According to PET-OMat-S (machine-learned potential), NbWSiC3 in P3m1 has a lowest zone-center optical phonon frequency (negative if imaginary) of 62.84 1/cm.
According to r2SCAN+rVV10, LaSnS in P4/nmm has an absorptive part of the interband relative permittivity at 0.5 eV of 3.8, an absorptive part of the interband relative permittivity at 0.75 eV of 1.8, an absorptive part of the interband relative permittivity at 1 eV of 3.0, an absorptive part of the interband relative permittivity at 1.25 eV of 13, an absorptive part of the interband relative permittivity at 1.5 eV of 6.2 and an absorptive part of the interband relative permittivity at 2 eV of 4.7.